[r2SCAN] TiInO (P-6m2): density = 5.75 g/cm³, energy above competing phases = 342 meV/atom, cohesive energy = 4.84 eV/atom, states at Fermi level = 0.44 per eV per atom